Computed values

r2SCAN+D3(BJ) predicts that AgAuRb2Te2 in No. 187 has a volume of the conventional unit cell of 198.8 Å³, a number of formula units Z of 1 and a volume per atom of 33.13 Å³.
PBEsol predicts that BiGeScTe4 in No. 119 has a volume of the unit cell of 428.7 Å³ and a number of atoms in the cell of 14.
r2SCAN gives Nb5Sn in No. 65 a cell volume of 222.2 Å³, a number of atoms in the cell of 12 and a volume per atom of 18.52 Å³.
GFN1-xTB (tight binding) predicts that GeBi2Te4 in I-4m2 has a cell volume (Z = 2) of 409.5 Å³.
PBEsol gives Co2AgCu in R3m a unit cell volume (hexagonal axes) of 148.0 Å³ and a number of formula units Z of 3.
r2SCAN+D3(BJ)-ATM predicts that O3SnSr in No. 74 has a volume of the unit cell of 263.6 Å³ and a number of atoms in the cell of 20.
MACE-MPA-0 (machine-learned potential) gives InGaSc2O6 in R3 a unit cell volume (hexagonal axes) of 353.2 Å³, a number of formula units Z of 3 and a volume per atom of 11.77 Å³.
LDA gives In2N6Sc3Y in No. 12 a volume of the unit cell (Z = 2) of 286.9 Å³.
AM05 predicts that PtRuTa2 in No. 139 has a unit-cell volume of 124.6 Å³, a number of formula units Z of 2 and a volume per atom of 15.58 Å³.
EAM (force field) predicts that FeNi4Pt4 in No. 139 has a conventional cell volume (18 atoms) of 223.2 Å³.
HSE06+D3 predicts that BF7Hg2 in No. 12 has a unit cell volume of 676.8 Å³, a number of formula units Z of 4 and a volume per atom of 16.92 Å³.
r2SCAN+U gives Co7CrNb8O48Sr16 in No. 12 a cell volume V of 1896 Å³, a number of formula units Z of 2 and a volume per atom of 11.85 Å³.
rev-vdW-DF2 predicts that Ga2In4SSe5 in No. 156 has a cell volume of 331.2 Å³ and a number of atoms in the cell of 12.
r2SCAN gives VWB4 in P63mc a unit cell volume (12 atoms) of 104.4 Å³.
r2SCAN gives Sr3Ca12Ag in P4/mmm a cell volume V (16 atoms) of 683.0 Å³ and a volume per atom of 42.69 Å³.
PBEsol gives CuInS2 in No. 156 a cell volume of 83.19 Å³ and a number of atoms in the cell of 4.
r2SCAN predicts that HfTi2 in Cmcm has a cell volume of 228.1 Å³, a number of formula units Z of 4 and a volume per atom of 19.01 Å³.
PBEsol gives BaLaSi2 in No. 63 a unit-cell volume of 445.4 Å³ and a number of formula units Z of 4.
HISS gives Ag2AuNi5 in No. 42 (remark: doubtful) a unit cell volume of 462.8 Å³, a number of atoms in the cell of 32 and a volume per atom of 14.46 Å³.
r2SCAN gives AlF3 in No. 65 a unit cell volume of 440.3 Å³ and a number of atoms in the cell of 32.
PET-OMat-S (machine-learned potential) gives YIn2S3 in P-3m1 a unit-cell volume (Z = 1) of 151.1 Å³ and a volume per atom of 25.18 Å³.
r2SCAN+D3(BJ) predicts that Cl4Pb in No. 15 has a cell volume (Z = 4) of 607.6 Å³.
r2SCAN+D3(BJ)-ATM gives As2In4PSb in No. 38 a cell volume V of 465.4 Å³ and a number of formula units Z of 2.
PET-OMat-S (machine-learned potential) gives bcc Ni a unit-cell volume (2 atoms) of 21.66 Å³ and a volume per atom of 10.83 Å³.
r2SCAN predicts that ordered PbSnSe0.5S0.5Te in No. 25 has a cell volume V (8 atoms) of 246.9 Å³.
PBEsol predicts that AgAl5Ni4 in No. 123 has a cell volume V of 125.5 Å³ and a number of formula units Z of 1.
r2SCAN+rVV10 gives TeTh2Zn2 in No. 166 a unit-cell volume (hexagonal axes) of 385.2 Å³ and a number of formula units Z of 3.
r2SCAN+rVV10 gives Rb2K2HgSb2 in R-3m a unit cell volume (hexagonal axes, 21 atoms) of 953.8 Å³.
PBEsol gives LaNi2Si2 in I4/mmm a cell volume V of 158.8 Å³ and a number of formula units Z of 2.
optB86b-vdW gives MoNTa in No. 129 a cell volume of 73.98 Å³, a number of formula units Z of 2 and a volume per atom of 12.33 Å³.
PBEsol gives CdYO2Br in P21/m a cell volume of 208.6 Å³, a number of atoms in the cell of 10 and a volume per atom of 20.86 Å³.
LDA predicts that CGeSi6 in No. 156 has a unit-cell volume (Z = 1) of 138.6 Å³.